{"formula": "orthorhombic Hf3InN", "sg": "Cmcm", "xc": "r²SCAN", "E_form [eV atom⁻¹]": -0.96}